DFT results

Im-3m W(100) covered by I-42m Zr3GeO8(001) was studied in r2SCAN+rVV10 (remark: this method missed its lab check), where its electronic permittivity of the film along the normal equals 4.56. Within r2SCAN+rVV10, P4/nmm LaOBr(001) on Pm-3m FeCo(110) (remark: this method missed its lab check) is found to have an electronic permittivity of the film along the normal of 4.27.